{"formula": "ordered V₅In₀.₅Ga₀.₅", "sg": "C2/m, No. 12", "case": "biaxial ε∥ = +2%, (100) plane", "xc": "r2SCAN", "maximum first-shell Ga–neighbour separation r_max [Å]": 3.159, "out-of-plane strain normal to (100) [%]": -1.804}